FeTh (Cmcm, no. 63); r2SCAN with spin-orbit coupling, self-consistent; MAE per unit volume K in r2SCAN with self-consistent spin-orbit coupling: 1.13 MJ/m³; E_MCA per magnetic atom (self-consistent r2SCAN+SOC): 0.321 meV